| formula | symmetry | functional | remark | K0 [GPa] |
|---|---|---|---|---|
| Y4GeTe4 | C2/m | r2SCAN+rVV10 | - | 45 |
| HfCoGe2 | P4/nmm | r2SCAN meta-GGA | - | 130 |
| Ni4Cd3Al | I4/mmm | HSE06 hybrid DFT | doubtful | 128 |
| Pd4PtBi | C2/m | r2SCAN meta-GGA | - | 166 |